[r2SCAN] Heusler DyCu2In: superconducting temperature at other mu star without 4f moments (0.10) = 0.15 K, superconducting temperature at other mu star without 4f moments (0.16) = 0.00 K